Within PBEsol, SrCaZnGa (F-43m) is found to have a lowest zone-centre optic mode frequency (negative when imaginary) of 74.87 1/cm, a dimensionless electron–phonon coupling λ<sub>el</sub>-ph of 0.690 and an electron mean free path at room temperature of 4.193 nm.
Within r²SCAN+rVV10, Mo<sub>2</sub>TiSe<sub>6</sub> (C2/m) (in the unit cell of Zr<sub>2</sub>TiSe<sub>6</sub>) is found to have a lowest zone-centre optic mode frequency (negative when imaginary) of -102.8 1/cm.